Calculated properties

crystal; space group; functional; result
triclinic Rb4Pb2Ti3O7; P-1; r²SCAN+rVV10; "unit cell volume (64 atoms) 1418 Å³; volume per atom 22.15 Å³"
CaYPd5AsP; P4mm; DFT (PBEsol); unit cell volume (Z = 1) 151.7 Å³
KPbSb; P63mc; r²SCAN+rVV10; unit cell volume (6 atoms) 223.6 Å³
orthorhombic ordered Sr0.5Ca0.5Se2; Imma; DFT (PBEsol); "unit cell volume 1317 Å³; number of atoms in the cell 48; volume per atom 27.44 Å³"
orthorhombic ordered MgTe0.75Se0.25; Pmm2; HSE06+D3; "unit cell volume (8 atoms) 241.1 Å³; volume per atom 30.14 Å³"
monoclinic Ti4Ta2C5; C2/m; r2SCAN meta-GGA; "unit cell volume 251.9 Å³; number of formula units Z 2; volume per atom 11.45 Å³"
trigonal Pb5MgSe3Te3; P3m1; r2SCAN meta-GGA; "unit cell volume 366.5 Å³; number of atoms in the cell 12"
tetragonal CaCu4Zn4; I4/m; r²SCAN+D3(BJ); "unit cell volume 284.9 Å³; number of atoms in the cell 18"
rock salt LiI; -; PW91; unit cell volume (Z = 4) 217.8 Å³
monoclinic Na5TaO5; C2/c; r²SCAN+rVV10; "unit cell volume 602.8 Å³; number of atoms in the cell 44; volume per atom 13.70 Å³"
rhombohedral LaNiO3; -; DFT (PBEsol); "unit cell volume (hexagonal axes, 30 atoms) 328.1 Å³; volume per atom 10.94 Å³"
orthorhombic ScV2H7; Cmcm; r2SCAN meta-GGA; unit cell volume (Z = 4) 264.8 Å³
monoclinic NaSnF2Cl; P21/m; DFT (PBEsol); "unit cell volume (Z = 2) 190.1 Å³; volume per atom 19.01 Å³"
FeRuPtAu5; Pmm2; SOGGA; "unit cell volume 124.1 Å³; number of atoms in the cell 8; volume per atom 15.51 Å³"
hexagonal VBeGe; P63/mmc; r2SCAN meta-GGA; unit cell volume (6 atoms) 73.98 Å³
Ca2Al2SiO7; Cc; r2SCAN meta-GGA; unit cell volume (Z = 4) 612.5 Å³